Calculated properties

Bi2MgPtO6 [P21/c] by DFT-r2SCAN => net magnetic moment 0.00 μB per formula unit
Rb₂V₂Br₅Cl [Amm2, No. 38] by DFT-HSE06 (remark: not the ground state) => total spin moment 6.0 μB/formula unit